crystal & space group & case & functional & result \\
\hline
Pt9Mn2As & P4/mmm & - & r²SCAN & E_above_hull 88 meV atom⁻¹; cohesive energy of the solid 5.38 eV per atom; DOS(E_F) 0.66 per eV per atom; bare Sommerfeld coefficient 18.7 mJ/(mol K²); ρ 17.68 g/cm³; energy of formation including the spin-orbit interaction -0.314 eV per atom \\
ScZr3Sb2 & I4mm & - & r²SCAN & Cv (T = 50 K) 45.6 J/(mol K); Cv (T = 100 K) 101.4 J/(mol K); Cv (T = 200 K) 134.4 J/(mol K); Cv (T = 298 K) 142.2 J/(mol K); Cv (T = 600 K) 147.6 J/(mol K); Cv (T = 1000 K) 148.8 J/(mol K) \\
ScMgInGa & Pmmm & - & r²SCAN & E_above_hull 23 meV atom⁻¹; cohesive energy of the solid 3.19 eV per atom; DOS(E_F) 0.30 per eV per atom; bare Sommerfeld coefficient 2.84 mJ/(mol K²); ρ 5.29 g/cm³ \\
CoHf4Zr & P4/mmm & - & PBEsol+DMFT & Sommerfeld parameter γ 16.764 mJ/(mol K²) \\
HfNi4P2 & P42/mnm & - & r²SCAN & E_above_hull 0.0 meV atom⁻¹; cohesive energy of the solid 5.34 eV per atom; DOS(E_F) 0.77 per eV per atom; bare Sommerfeld coefficient 12.74 mJ/(mol K²); ρ 9.46 g/cm³; energy of formation including the spin-orbit interaction -0.799 eV per atom \\
FeOF3 & P-1 & - & r2SCAN+U+rVV10 & S_vib at 50 K 17.0 J/(mol K); S_vib at 100 K 46.0 J/(mol K); S_vib at 200 K 96.0 J/(mol K); S_vib at 298 K 134.0 J/(mol K); S_vib at 600 K 211.5 J/(mol K); S_vib at 1000 K 272.5 J/(mol K) \\
Ta2Mn & I4/mmm & - & PBEsol+DMFT & Sommerfeld parameter γ 3.219 mJ/(mol K²) \\
Ag2RhCa8 & C2/m & - & r²SCAN & E_above_hull 61 meV atom⁻¹; cohesive energy of the solid 2.71 eV per atom; DOS(E_F) 0.86 per eV per atom; bare Sommerfeld coefficient 22.2 mJ/(mol K²); ρ 3.15 g/cm³ \\
Mn2ScLaSi2C & Cm & - & r²SCAN & E_above_hull 110 meV atom⁻¹; cohesive energy of the solid 5.00 eV per atom; DOS(E_F) 0.37 per eV per atom; bare Sommerfeld coefficient 6.09 mJ/(mol K²); ρ 5.11 g/cm³ \\
CoPt2Ni & P2/m & +1.2% biaxial strain in the (001) plane & PBEsol+DMFT & Sommerfeld parameter γ 126.40 mJ/(mol K²) \\
AlMgSr2 & P4/mmm & - & r²SCAN & E_above_hull 87 meV atom⁻¹; cohesive energy of the solid 2.31 eV per atom; DOS(E_F) 0.70 per eV per atom; bare Sommerfeld coefficient 6.60 mJ/(mol K²); ρ 2.79 g/cm³ \\
Ni14NbSb & P4/mmm & - & r²SCAN & E_above_hull 60 meV atom⁻¹; cohesive energy of the solid 4.67 eV per atom; DOS(E_F) 1.20 per eV per atom; bare Sommerfeld coefficient 45.1 mJ/(mol K²); ρ 9.41 g/cm³; energy of formation including the spin-orbit interaction -0.042 eV per atom \\
GaZnV & P4/nmm & - & r²SCAN & E_above_hull 107 meV atom⁻¹; cohesive energy of the solid 3.11 eV per atom; DOS(E_F) 0.44 per eV per atom; bare Sommerfeld coefficient 3.09 mJ/(mol K²); ρ 7.03 g/cm³ \\
NiSb3(s) & - & - & r²SCAN & volume change on formation from the elements -7.99 %; ΔH_f -50.4 kJ/mol; reaction energy for formation from competing phases 6.0 kJ/mol; Young's modulus E 101 GPa; B 79 GPa; shear modulus (μ) 39 GPa \\
CuAgCo & P2/m & - & PBEsol+DMFT & Sommerfeld parameter γ 55.35 mJ/(mol K²) \\
HfMn2Pt8 & C2/m & - & r²SCAN & E_above_hull 96 meV atom⁻¹; cohesive energy of the solid 5.98 eV per atom; DOS(E_F) 0.62 per eV per atom; bare Sommerfeld coefficient 15.9 mJ/(mol K²); ρ 18.02 g/cm³; energy of formation including the spin-orbit interaction -0.658 eV per atom \\